DFT results

Compound & Symmetry & Theory & Result \\
\hline
LuCo & I4_1/amd & r2SCAN & cell volume V 304.3 Å³; number of formula units Z 8 \\
ScBa2Cu3O7 & Pmmm & r2SCAN & cell volume V (13 atoms) 165.9 Å³ \\
GaBAs2 & R3m & PBEsol & unit-cell volume (hexagonal axes, 12 atoms) 217.9 Å³ \\
tetragonal KSbF6 & P4_2/mcm & LDA & cell volume (Z = 2) 243.4 Å³ \\
gamma-CuBr & - & HSE06+D3 & cell volume (Z = 4) 177.8 Å³ \\
Ti5B4N3 & P-3m1 & PBE & unit cell volume (Z = 1) 109.0 Å³; volume per atom 9.080 Å³ \\
SrMgO2 & P3_121 & HSE06 & cell volume V 183.3 Å³; number of atoms in the cell 12; volume per atom 15.27 Å³ \\
W2Nb3Ni & Pmmm & PBEsol & unit cell volume (Z = 1) 95.97 Å³; volume per atom 16.00 Å³ \\
RhCo2Ir2Al5 & P4/mmm & r2SCAN & unit-cell volume 125.8 Å³; number of formula units Z 1 \\
Sn2GeSi5 & Cmm2 & r2SCAN & volume of the conventional unit cell (16 atoms) 379.9 Å³ \\
HgBeTe2 & Pmc2_1 & r2SCAN+rVV10 & conventional cell volume 223.1 Å³; number of formula units Z 2; volume per atom 27.89 Å³ \\
RaO & P63/mmc & MS0 & volume of the conventional unit cell (4 atoms) 89.06 Å³; volume per atom 22.27 Å³ \\
Ag2Ga2TeSe3 & C2 & LDA & volume of the conventional unit cell (16 atoms) 397.3 Å³ \\
AgYPd2 & P4/mmm & TM & cell volume V 72.41 Å³; number of atoms in the cell 4; volume per atom 18.10 Å³ \\
Ta3Ru8Al5 & Pm-3m & r2SCAN & cell volume V 227.2 Å³; number of formula units Z 1 \\
Y2O2Te & P63/mmc & r2SCAN+rVV10 & volume of the conventional unit cell 188.2 Å³; number of atoms in the cell 10; volume per atom 18.82 Å³ \\